Computed values

[r2SCAN + SOC] BaCu2Se2 in I4/mmm (remark: The undoped crystal's own electrons and holes change the coefficient by 10 μV/K or more up to 10¹⁸ per cm³ at 600 K and up to 10¹⁹ at 900 K, and the second set's often at heavier doping and lower temperature too. Those values, of which some even have their sign reversed, hang on the gap, and on giving electrons and holes the same relaxation time. r2SCAN usually makes a gap too narrow. HSE06 gives these bands a gap of 1.16 eV): thermopower of the undoped material at 300 K assuming DOS-proportional scattering = -967 μV/K, thermopower of the undoped material at 600 K assuming DOS-proportional scattering = -542 μV/K, thermopower of the undoped material at 900 K assuming DOS-proportional scattering = -383 μV/K